r2SCAN meta-GGA gives Cs3BaSbTe (space group P3m1) a density of 4.54 g/cm^3, an energy relative to competing phases of 57 meV/atom and an atomisation energy per atom of 2.55 eV per atom.

r2SCAN meta-GGA predicts that Al3BC3 (space group P63/mmc, no. 194) has a density of 2.67 g/cm^3, an energy relative to competing phases of 6 meV/atom and an atomisation energy per atom of 5.90 eV per atom. Measurements on Al3BC3 (phase not stated) find a density of 2.58 g/cm³ (ceramic).

DFT (PBE) gives CsI (space group R-3) a density of 1.79 g/cm^3, an energy relative to competing phases of 107 meV/atom and an atomisation energy per atom of 2.48 eV per atom. When CsI (Pm-3m) is measured, the cohesive energy is 124.7 kcal/mol. When CsI (cubic, Pm-3m) is measured, the density is 4.51 g/cm³ (298 K).

r²SCAN+D4 predicts that Si2OBr2 (space group C2/m, no. 12) has a density of 2.87 g/cm^3 and an energy relative to competing phases of 166 meV/atom.